## Mn3B4 (space group Immm)
SevenNet-l3i5 (machine-learned potential) results
volume of the conventional unit cell (14 atoms): 112.5 Å³
volume per atom: 8.036 Å³